* AuInTe2 in I-42m: mBEEF conventional cell volume 578.6 Å³, number of formula units Z 4
* cubic germanium monotelluride: PBEsol conventional cell volume 206.1 Å³, number of formula units Z 4
* face-centered cubic palladium: PET-OMAD-S (machine-learned potential) conventional cell volume 58.14 Å³, number of atoms in the cell 4
* ErCuH in No. 166: r2SCAN conventional cell volume (hexagonal axes) 263.7 Å³, number of formula units Z 6
* Na₃Ag₃CuF₈ in No. 12: r²SCAN+U conventional cell volume 420.6 Å³, number of formula units Z 2
* Lu₃BiO₄Cl₄ in No. 99: r²SCAN+rVV10 conventional cell volume 198.0 Å³, number of formula units Z 1
* AgUBr₆ in No. 162: r²SCAN+rVV10 conventional cell volume 261.8 Å³, number of atoms in the cell 8
* Ba2AlGa3Se8 in Pm: r2SCAN conventional cell volume (14 atoms) 411.1 Å³, volume per atom 29.36 Å³